First-principles data

Calculations on Sb3O4F7 in P2_1/m with r2SCAN+rVV10 yield a net moment of 0.00 μB per formula unit.
With HSE06, we obtain for CePd2Al3In5 in Cm (remark: another spin order may be lower) a total spin moment per formula unit of 1.02 μB.